Computed values

Crystal	Space group	System	Functional	cRPA Hubbard U for the frontier d bands [eV]	on-site exchange interaction J of the frontier d bands in the constrained random-phase approximation [eV]	cRPA U/W ratio of the frontier d bands	ion-to-ion electron-transfer cost over the orbitals' spread due to hopping
calcium vanadium oxide CaVO₃	C2/c	-	constrained RPA (on PBEsol's bands without spin)	3.0	0.39	1.32	1.05
alpha-Sr₂CrO₄	I4/mmm	-	constrained RPA (on PBEsol's bands without spin)	2.9	0.38	1.34	1.69
titanium tribromide (TiBr₃)	Cmcm	bands: r2scan	constrained RPA (on r²SCAN's bands without spin)	3.2	0.38	3.14	2.35